Calculated properties

* SnPbTe2 (P4/mmm): r2SCAN+rVV10 unit cell volume (Z = 1) 131.9 Å³
* willemite-II Si3N4: DFT (PBE) volume of the unit cell 273.1 Å³, number of atoms in the cell 28
* Ti5VC6 (C2/m): r2SCAN meta-GGA unit cell volume (24 atoms) 237.6 Å³
* Hf2Nb2NiPd (P4mm): DFT (PBEsol) conventional cell volume (Z = 1) 101.7 Å³
* Nb2FeCoNi2GaAl (Pmm2): DFT (PBEsol) cell volume V 102.8 Å³, number of formula units Z 1, volume per atom 12.84 Å³
* LaBiO3 (R3c): r2SCAN meta-GGA unit-cell volume (hexagonal axes) 513.9 Å³, number of atoms in the cell 30, volume per atom 17.13 Å³
* Cs2PdTe2 (Immm): DFT (PBEsol) cell volume V 370.6 Å³, number of formula units Z 2
* InAuO (Cmme): PBE+D3(BJ) cell volume V (12 atoms) 245.6 Å³
* CsPb2Br5 (Cmmm): HSE06+D3 unit cell volume 603.8 Å³, number of formula units Z 2
* SnGeS2 (Cmc21): optB88-vdW cell volume 388.7 Å³, number of formula units Z 4
* CuGaTe2 (Pm): r2SCAN+D3(BJ) unit cell volume (4 atoms) 103.9 Å³
* AcHSe (P63/mmc): r2SCAN meta-GGA conventional cell volume 132.8 Å³, number of formula units Z 2
* Na2BaGeTe4 (I-42m): r2SCAN+rVV10 cell volume V 557.6 Å³, number of formula units Z 2
* TiWO4 (I41md): r2SCAN+U unit cell volume 265.7 Å³, number of atoms in the cell 24
* V5Ni (Cmmm): r2SCAN meta-GGA volume of the unit cell 153.7 Å³, number of atoms in the cell 12
* Ba4Sr4Ca5 (I4/m): r2SCAN meta-GGA unit cell volume 1407 Å³, number of formula units Z 2
* InGa3N4 (Pmn21): r2SCAN meta-GGA volume of the conventional unit cell 197.0 Å³, number of formula units Z 2
* BiRuO3 (Pm-3m): rev-vdW-DF2 unit cell volume (Z = 1) 61.87 Å³, volume per atom 12.37 Å³
* YW2Fe10 (Immm): DFT (PBE) unit cell volume (26 atoms) 346.1 Å³
* KInTe2 (I4/mcm): PET-OMat-S+D3(BJ) (machine-learned potential) cell volume 536.0 Å³, number of atoms in the cell 16, volume per atom 33.50 Å³
* AgCu3Al3 (R3m): DFT (PBEsol) unit-cell volume (hexagonal axes, 21 atoms) 292.6 Å³
* Li2BF5 (I41/amd): vdW-DF-cx volume of the conventional unit cell (Z = 4) 334.3 Å³
* CuPtSb (Cmce): r2SCAN meta-GGA volume of the conventional unit cell 422.4 Å³, number of formula units Z 8
* AgAuZnSiTe4 (I-4): AM05 cell volume V (Z = 2) 479.6 Å³, volume per atom 29.97 Å³
* Cd4MnSe2Te3 (Imm2): r2SCAN+rVV10 (remark: not the ground state) cell volume V (20 atoms) 627.6 Å³
* HfTaNbMo3 (Cmm2): HSE03 volume of the conventional unit cell (12 atoms) 204.8 Å³, volume per atom 17.06 Å³
* Pd2In3 (P-3m1): BEEF-vdW unit cell volume (5 atoms) 106.3 Å³
* Mg2NiBr6 (C2/m): PET-OMat-S+D3(BJ) (machine-learned potential) volume of the unit cell 453.4 Å³, number of formula units Z 2
* GaIn3As3Sb (Pmm2): DFT (PBEsol) unit cell volume (8 atoms) 226.4 Å³, volume per atom 28.30 Å³
* InGa5Bi6 (P3m1): DFT (PBEsol) volume of the conventional unit cell (Z = 1) 393.7 Å³, volume per atom 32.81 Å³
* BaAl2SnO6 (P4/mmm): DFT (PBEsol) unit cell volume 106.6 Å³, number of formula units Z 1
* FeCl6 (P-1): r2SCAN+U+rVV10 volume of the unit cell 172.1 Å³, number of formula units Z 1, volume per atom 24.58 Å³